DFT results

When NbAg (Pmma) is calculated with DFT (PBE), the unit cell volume is 70.32 Å³ and the number of formula units Z is 2.